At the DFT (r2SCAN) level, Ca2Ga2GeO7 (P21, No. 4) shows a field gradient Vzz (Ge) of -8.10 ×10²¹ V/m², a field gradient's asymmetry (Ge) of 0.16, a quadrupole coupling size (Ge) of 38.4 MHz and a highest NQR line (Ge) of 6.38 MHz.

At the DFT (r2SCAN) level, lanthanum copper silicide (La2Cu3Si) (Fmmm, No. 69) shows a field gradient Vzz (Si) of -0.52 ×10²¹ V/m² and a field gradient's asymmetry (Si) of 0.14.

According to DFT (r2SCAN), the La-Rh-Cu-Sn compound La2Rh4CuSn3 (P-4m2, No. 115) has a field gradient Vzz (La) of 3.08 ×10²¹ V/m², a field gradient's asymmetry (La) of 1, a quadrupole coupling size (La) of 15.3 MHz, a highest NQR line (La) of 2.94 MHz, a field gradient Vzz (Cu) of 0.08 ×10²¹ V/m² and a field gradient's asymmetry (Cu) of 0.00.

At the DFT (r2SCAN) level, Na8SnSi6O18 (R-3m, No. 166) shows a field gradient Vzz (Sn) of -1.62 ×10²¹ V/m², a field gradient's asymmetry (Sn) of 0.00, a field gradient Vzz (Si) of -4.30 ×10²¹ V/m² and a field gradient's asymmetry (Si) of 0.62.